formula, symmetry, theory, result
SiTaC2, R-3m, r²SCAN, cell volume V (hexagonal axes) 117.2 Å³; number of atoms in the cell 12
Al1 Ga3 S1 Se2 Te1, "Pm, #6", PET-MAD-S 1.6+D3(BJ) (machine-learned potential), cell volume V 204.3 Å³; number of atoms in the cell 8
Mo2 W1, "P-3m1, #164", MACE-MPA-0 (machine-learned potential), cell volume V 47.40 Å³; number of atoms in the cell 3
As6 Ga1 In7 Sb2, "Pm, #6", PET-OMat-S (machine-learned potential), cell volume V 488.2 Å³; number of formula units Z 1; volume per atom 30.51 Å³